compound & symmetry & theory & result \\
\hline
HgIn(01-12) grown on Na3AgO2(110) & - & r²SCAN+rVV10 & shortest distance across 2.11 Å; interface dipole 1.95 eV \\
trigonal SrGeSeO6 & P312 & DFT (r2SCAN) & calculated band gap 3.53 eV \\